DFT results

[SevenNet-0 (machine-learned potential)] FeCoGa₂ (space group Pmc2₁): unit cell volume (Z = 2) = 101.2 Å³, volume per atom = 12.65 Å³
[SevenNet-0 (machine-learned potential)] Ag₂MnGaSe₄ (space group C2): unit cell volume = 412.9 Å³, number of atoms in the cell = 16, volume per atom = 25.80 Å³
[DFT (LDA)] Rb₂YGaBr₆ (space group R3̄): unit cell volume (hexagonal axes, Z = 3) = 988.6 Å³
[HISS] MoSbAs (space group Cmc2₁): unit cell volume = 225.6 Å³, number of atoms in the cell = 12, volume per atom = 18.80 Å³